Computed values

PET-OMat-S (machine-learned potential) run on RhCo (P4mm) finished: unit cell volume (Z = 3) = 75.34 Å³, volume per atom = 12.56 Å³
LDA run on cubic ScN finished: conventional cell volume = 86.55 Å³, number of atoms in the cell = 8
r2SCAN+U run on Na4Li6Cr5F24 (Fddd) finished: cell volume (Z = 8) = 3644 Å³
r²SCAN run on NaWSi2 (Cmcm) finished: unit cell volume = 289.4 Å³, number of atoms in the cell = 16, volume per atom = 18.09 Å³